compound, symmetry, method, DMC correction to the cohesive energy [eV/atom]
Y3O3TeCl, P4/nmm, "diffusion Monte Carlo on cohesion (with LDA's fixed nodes, against r²SCAN+rVV10)", -0.08